Simulation summary

r²SCAN+rVV10 gives ZrTe2Br2 in C2/m, #12 a hole effective mass along a direction 2° from [101] of 0.44 m_e, a hole effective mass along a direction 6° from [10−1] of 1.1 m_e and a hole effective mass along the b axis of 16 m_e.

r²SCAN+rVV10 predicts that KAgCdSe2 in Cmme, #67 has a hole effective mass along the b axis of 0.36 m_e, an a-axis hole effective mass of 1.4 m_e and a mh* along c of 2.1 m_e.

r²SCAN+rVV10 predicts that Cs2AgP in Cmcm has an a-axis hole effective mass of 0.88 m_e, a mh* along c of 1.7 m_e and a hole effective mass along the b axis of 3.3 m_e.

r²SCAN+rVV10 gives C6H14F4N2O2Zr in P-1, #2 a hole effective mass along a direction 13° from [111] of 3.8 m_e, a hole effective mass along a direction 20° from [01−1] of 17 m_e and a mh at 11° to [100] of 31 m_e.

r²SCAN+U predicts that KNaFeO3 in C2/c has a mh* along c of 3.0 m_e, a hole effective mass along the b axis of 17 m_e and a mh* (⊥ bc plane) of 36 m_e.

r²SCAN+rVV10 predicts that ordered Mg0.5Zn0.5Se in P3m1, #156 has a hole eff. mass (ab plane) of 0.99 m_e and a mh* along c of 2.4 m_e.

r²SCAN+rVV10 gives KAuTe3 in C2/c, #15 a hole effective mass along a direction 3° from [101] of 0.18 m_e, a hole effective mass along the b axis of 1.1 m_e and a hole effective mass along a direction 12° from [10−1] of 1.4 m_e.

r²SCAN+U gives CaTiSn(PO4)3 in R3c a hole eff. mass (ab plane) of 28 m_e and a mh* along c of 22 m_e.